Calculated properties

| formula | space group | functional | result |
|---|---|---|---|
| tetragonal NbCuSi | #129 | r²SCAN | C11 301 GPa; C12 160 GPa; C13 123 GPa; C33 340 GPa; C44 108 GPa; C66 167 GPa |
| trigonal Ti4CAs2N | #164 | r²SCAN | C11 272 GPa; C12 136 GPa; C13 135 GPa; C33 330 GPa; C44 161 GPa; C14 -1.0 GPa |
| orthorhombic CaMgOS | #29 | r²SCAN | C11 121 GPa; C12 49.0 GPa; C13 35.6 GPa; C22 143 GPa; C23 41.7 GPa; C33 172 GPa |
| tetragonal SrMg2Zn2 | #139 | r²SCAN | C11 48.5 GPa; C12 38.1 GPa; C13 30.7 GPa; C33 66.8 GPa; C44 29.9 GPa; C66 32.8 GPa |
| monoclinic CuAlTeSe | #9 | r²SCAN | C11 107 GPa; C12 29.3 GPa; C13 51.5 GPa; C22 106 GPa; C23 51.3 GPa; C33 88.7 GPa |
| monoclinic BaAu4Ge2 | #12 | r²SCAN | C46 -0.5 GPa |
| Zr2CuGeSi3 | Cmcm | r²SCAN | C44 110 GPa; C55 117 GPa; C66 111 GPa |
| orthorhombic V3W3Al2 | #25 | r²SCAN | C44 71.1 GPa; C55 74.9 GPa; C66 85.8 GPa |
| C5H16Cl2MgO9P2 | P-1 | r2SCAN+rVV10 | C44 6.2 GPa; C55 8.1 GPa; C66 12.9 GPa; C14 -2.5 GPa; C15 -1.6 GPa; C16 1.8 GPa |
| ZnTi2Sn2O7 | C2/c | r2SCAN+rVV10 | C46 0.0 GPa |
| rhombohedral Mg2Zr2Pd3 | #160 | r²SCAN | C11 170 GPa; C12 84.7 GPa; C13 78.9 GPa; C33 162 GPa; C44 45.0 GPa; C14 0.4 GPa |
| cubic HfFe4Ga | #216 | r²SCAN | C11 166 GPa; C12 80.9 GPa; C44 90.4 GPa |
| monoclinic K2LiBO3 | #5 | r²SCAN | C11 89.0 GPa; C12 44.4 GPa; C13 36.7 GPa; C22 72.3 GPa; C23 32.7 GPa; C33 68.9 GPa |
| monoclinic La2TiVS6 | #14 | r²SCAN | C11 106 GPa; C12 67.2 GPa; C13 52.5 GPa; C22 138 GPa; C23 57.1 GPa; C33 159 GPa |
| Sr2Rh2P | C2/c | r²SCAN | C11 86.8 GPa; C12 44.3 GPa; C13 60.3 GPa; C22 83.8 GPa; C23 41.4 GPa; C33 127 GPa |
| triclinic Ba5Hf2N6 | #2 | r²SCAN | C44 29.0 GPa; C55 29.7 GPa; C66 23.8 GPa; C14 0.6 GPa; C15 5.3 GPa; C16 -3.1 GPa |